## BiRuO3 (R3m)
GGA-PBEsol results
conventional cell volume (hexagonal axes): 188.3 Å³
number of formula units Z: 3

## AgBr4I2Na2Y (P1, No. 1)
MACE-MPA-0 (machine-learned potential) results
conventional cell volume (Z = 1): 354.3 Å³

## SrGa2As2 (P63/mmc)
r²SCAN results
conventional cell volume (Z = 2): 244.1 Å³
volume per atom: 24.41 Å³

## La2Sn3SrZn3 (P63/mcm, No. 193)
r²SCAN results
conventional cell volume: 484.4 Å³
number of formula units Z: 2
volume per atom: 26.91 Å³